Computed values

Within r2SCAN meta-GGA, Zr3Cu4Ga4 (Immm) is found to have a bulk elastic modulus of 135 GPa. Within r2SCAN meta-GGA, C14 TaMn2 is found to have a bulk elastic modulus of 119 GPa. Co3PtCu3 (R3m) was studied in EAM (force field), where its bulk elastic modulus equals 147 GPa. Within r2SCAN meta-GGA, Ag6CrF12 (R-3) is found to have a bulk elastic modulus of 67 GPa. Within r2SCAN meta-GGA, CrTe5 (P2/m) is found to have a bulk elastic modulus of 30 GPa. Within CHGNet 0.3.0+D3(BJ) (machine-learned potential), GaSbO4 (C2/m) is found to have a bulk elastic modulus of 141 GPa. Within r2SCAN+U, LiCaCu3Os3O12 (R-3) is found to have a bulk elastic modulus of 178 GPa. Within r2SCAN+rVV10, CsLaIn4I8 (I-4) is found to have a bulk elastic modulus of 17 GPa. Within MACE-MPA-0 (machine-learned potential), Fe3Co2Ni (P-3m1) is found to have a bulk elastic modulus of 191 GPa. Na3WN3 (Cc) was studied in r2SCAN meta-GGA, where its bulk elastic modulus equals 58 GPa. AlSiTe (R-3m) was studied in r2SCAN meta-GGA, where its bulk elastic modulus equals 25 GPa. Within r2SCAN meta-GGA, Mg3PdAu2 (P4/mmm) is found to have a bulk elastic modulus of 96 GPa. Pd3Al (Pm-3m) was studied in DFT (PBEsol), where its bulk elastic modulus equals 192 GPa. Within r2SCAN meta-GGA, PdSeO4 (C2/c) is found to have a bulk elastic modulus of 22 GPa. Cu4Be10AuGa5S20 (I-4) was studied in r2SCAN meta-GGA, where its bulk elastic modulus equals 92 GPa. B6O3N4 (P-62m) was studied in r2SCAN meta-GGA, where its bulk elastic modulus equals 78 GPa.